DFT results

r²SCAN run on AlAs (aluminum arsenide), Al-vacancy-assisted migration of Al-site B, triply negative (remark: The lowest form's or the saddle's largest moves, in the smaller cell and then in HSE06, add up to over 0.8 Å, so HSE06's value is less sure) finished: E_mig for 3D diffusion = 2.74 eV, maximum saddle-point energy of jumps in which the solute moves = 2.74 eV
r2SCAN on a learned potential's paths run on monoclinic La2MoO6 in P21/c, No. 14, La interstitial migration, ion charge: 3, path: the easiest finished: E_m = 1.41 eV
RPA+ on r2SCAN's orbitals run on ZnO, N migration by the interstitial mechanism, wurtzite, charge +1, unpaired electrons: 2 (remark: this method missed its lab check) finished: barrier to long-range migration in 3D = 2.71 eV
RPA+ on HSE06's orbitals run on rutile tin dioxide, Ar interstitial migration, net charge 0 (remark: this method missed its lab check) finished: migration energy along the [0 0 1] direction = 0.22 eV
r²SCAN run on diamond-cubic carbon in Fd-3m, No. 227, Be interstitial migration, doubly positive finished: E_mig for 3D diffusion = 1.35 eV
RPA+ on r2SCAN's orbitals run on GaN (gallium nitride), K interstitial migration, singly positive (remark: this method missed its lab check) finished: activation energy for migration in the (0 0 1) plane = 0.46 eV
CCSD(T) embedded in RPA+ run on Sc2O3, Sc migration by the vacancy mechanism, bixbyite, charge -3 (remark: not checked against measurements) finished: activation energy for one hop over the second-shortest distance (3.26 Å) = 2.89 eV
CCSD(T) embedded in RPA+ run on CdTe (cadmium telluride), O interstitial migration, net charge 0 (remark: this method missed its lab check) finished: barrier to long-range migration in 3D = 1.02 eV
r2SCAN on a learned potential's paths run on trigonal Mg3Nb6O11 in P-3m1, No. 164, Mg vacancy (V_{Mg}) diffusion, ion charge: 2, path: the easiest finished: E_m = 1.31 eV
r²SCAN run on zinc-blende boron arsenide in F-43m, No. 216, Hf interstitial migration, net charge 0 finished: E_mig for 3D diffusion = 2.35 eV
HSE run on zinc-blende ZnS, S-vacancy-assisted migration of S-site Cl, triply positive (remark: The guest and the vacancy have formal charges of one sign, so they may repel, and be kept together only by the definition; this method missed its lab check) finished: barrier to long-range migration in 3D = 1.53 eV
r2SCAN on a learned potential's paths run on Ta4AlC3 in P63/mmc, Al migration by the vacancy mechanism, path: the easiest finished: E_m = 0.70 eV
r²SCAN run on orthorhombic disilicon dinitride oxide in Cmc21, No. 36, Zn interstitial migration, net charge 0 finished: migration energy along [0 0 1] = 0.47 eV
HSE run on ordered zinc-blende Si0.5Ge0.5, Zn interstitial migration, doubly positive finished: barrier to long-range migration in 3D = 0.39 eV
HSE run on ordered zinc-blende In0.5Ga0.5As, C interstitial migration, net charge 0, unpaired electrons: 2 (remark: The search reached its limit of time before it had tried every likely hop, so a lower path is likelier than usual; In r2SCAN, with 0 unpaired electrons, a form that isn't compact lies up to 0.2 eV below the one that the barrier counts from; In r2SCAN, at the highest saddle, a mostly filled level lies 0.22 eV above the host's conduction edge, so with that method's gap the defect may not hold this charge there; In HSE06 the form with 0 unpaired electrons is 0.08 eV lower, and its own barrier is 0.68 eV) finished: activation energy for migration in the (0 0 1) plane = 0.69 eV
r²SCAN run on bulk 2H-molybdenum disulphide in P63/mmc, No. 194, Si interstitial migration, doubly positive finished: (0 0 1) in-plane migration barrier = 1.31 eV, E_m (3D, upper bound) = 4.06 eV
RPA+ on HSE06's orbitals run on fluorite-type calcium fluoride, N interstitial migration, singly negative, unpaired electrons: 2 (remark: this method missed its lab check) finished: barrier to long-range migration in 3D = 0.65 eV
RPA+ on r2SCAN's orbitals run on 4H-silicon carbide, Fe interstitial migration, doubly positive (remark: At the highest saddle the closed shell isn't the lowest electronic state; If the spin changes on the way, to 4 unpaired electrons, the barrier in r2SCAN could be as low as 2.48 eV; If the spin changes on the way, to 4 unpaired electrons, the barrier in HSE06 could be as low as 2.27 eV; If the spin changes on the way, to 2 unpaired electrons, the barrier in r2SCAN in the smaller cell could be as low as 2.63 eV; this method missed its lab check) finished: activation energy for migration in the (0 0 1) plane = 3.18 eV
HSE run on rutile titanium dioxide in P42/mnm, No. 136, Ti-vacancy-assisted migration of Ti-site Zr, net charge -4 finished: migration energy along [0 0 1] = 2.15 eV, maximum saddle-point energy of jumps in which the solute moves = 2.15 eV
r2SCAN on a learned potential's paths run on Ti in P6/mmm, Ti migration by the vacancy mechanism, path: the easiest finished: E_m = 0.29 eV
r²SCAN run on β-gallium(III) oxide, Ta interstitial migration, triply positive (remark: In r2SCAN a form with the displaced host atom further from the guest, or the host further rearranged, lies up to 0.5 eV below the lowest compact form; this method missed its lab check) finished: migration energy along the [0 0 1] direction = 1.30 eV
CCSD(T) embedded in RPA+ run on fluorite-type barium fluoride, F vacancy (V_{F}) diffusion, singly positive finished: migration energy for a single jump over the shortest distance (3.10 Å) = 0.39 eV
r²SCAN run on ZnTe, Mn migration by the interstitial mechanism, zinc-blende, charge +1, unpaired electrons: 4 (remark: this method missed its lab check) finished: barrier to long-range migration in 3D = 0.41 eV
RPA+ on r2SCAN's orbitals run on Al2O3, Cl migration by the vacancy mechanism, θ-phase, on O's site, paired with a vacancy of O, charge +1 (remark: At the highest saddle the closed shell isn't the lowest electronic state; this method missed its lab check) finished: migration energy along the [0 1 0] direction = 4.71 eV